r2SCAN gives SrZr(BO3)2 in R-3, No. 148 an energy of formation of -3.17 eV per atom. r2SCAN gives MnFe2Ga3 in P4/mmm, No. 123 an energy of formation of -0.13 eV per atom. r2SCAN+SOC predicts that Ta3TiV2C6 in P3m1, No. 156 has an energy of formation of -0.72 eV per atom. r2SCAN predicts that V6Mo5Pd in Immm, No. 71 has an energy of formation of -0.15 eV per atom. PBEsol+D3 predicts that LiSb3O4F2 in Amm2, No. 38 has an energy of formation of -1.68 eV per atom. r2SCAN+rVV10 predicts that CaH4I2O10·4H2O in C2/c, No. 15 has an energy of formation of -1.00 eV per atom. r2SCAN predicts that Ce3Pd5Si in Imma has an energy of formation of -0.87 eV per atom. LDA predicts that BaSn5 in P6/mmm, No. 191 has an energy of formation of -0.36 eV per atom.